Computed values

crystal, space group, method, result
GaAlSi2As2, P63mc, r2SCAN+rVV10, m*e along the lightest axis 0.28 m0; electron effective mass in the heaviest direction 1.11 m0; energy separation to the next conduction band at the CBM 0.10 eV; smallest vertical gap to the next band up among states near the conduction band edge 0.00 eV; magnitude of the exchange splitting of the conduction band edge 0.00 eV; smallest principal effective mass of holes 0.58 m0
Bi4Ta2O11, P-1, r²SCAN, m*e along the lightest axis 1.57 m0; electron effective mass in the heaviest direction 20.76 m0; electron DOS mass 4.43 m0; energy separation to the next conduction band at the CBM 0.15 eV; smallest vertical gap to the next band up among states near the conduction band edge 0.01 eV; magnitude of the exchange splitting of the conduction band edge 0.00 eV